{"compound": "HoIrSi", "space_group": "Pnma", "method": "DFT-r2SCAN", "remark": "4f levels left out", "energy above hull (E_hull) [meV per atom]": 0.0, "DOS at the Fermi level [per eV per atom]": 0.33, "bare Sommerfeld coefficient [mJ/(mol K²)]": 2.31, "crystallographic density Dx [g/cm3]": 12.11, "ΔHf (incl. SOC) [eV atom⁻¹]": -1.177}
{"compound": "La₃Mg₇Ga₄", "space_group": "C2/m", "method": "DFT-r2SCAN", "energy above hull (E_hull) [meV per atom]": 19, "E_coh [eV atom⁻¹]": 2.92, "DOS at the Fermi level [per eV per atom]": 0.41, "bare Sommerfeld coefficient [mJ/(mol K²)]": 13.7, "crystallographic density Dx [g/cm3]": 4.30}
{"compound": "Gd₂Co₃Ga₉", "space_group": "Cmcm", "method": "DFT-r2SCAN", "energy above hull (E_hull) [meV per atom]": 1, "E_coh [eV atom⁻¹]": 3.85, "DOS at the Fermi level [per eV per atom]": 0.35, "bare Sommerfeld coefficient [mJ/(mol K²)]": 11.6, "crystallographic density Dx [g/cm3]": 8.53}
{"compound": "CaPd₄In₆", "space_group": "I4̄2m", "method": "DFT-r2SCAN", "energy above hull (E_hull) [meV per atom]": 45, "E_coh [eV atom⁻¹]": 3.56, "DOS at the Fermi level [per eV per atom]": 0.52, "bare Sommerfeld coefficient [mJ/(mol K²)]": 13.3, "crystallographic density Dx [g/cm3]": 7.88}